GGA-PBE predicts that half-Heusler GdPdBi has a unit cell volume (Z = 4) of 311.5 Å³. GGA-PBEsol predicts that Sr$_2$NiO$_2$ClI (I4mm) has a volume of the conventional unit cell (Z = 2) of 278.0 Å³.